First-principles data

Crystal	Symmetry	Functional	Result
hexagonal RaPt	P6_3/mmc, hexagonal	r²SCAN	total magnetic moment 0.00 μB per formula unit
cubic Sr2ScNbO6	Fm-3m, cubic	r²SCANh	magnetic moment 0.00 μB per formula unit
monoclinic V4HO5	C2, monoclinic	r²SCAN+U	total magnetic moment 0.00 μB per formula unit
SrMnO3	Pm-3m	WC	magnetic moment 0.00 μB/formula unit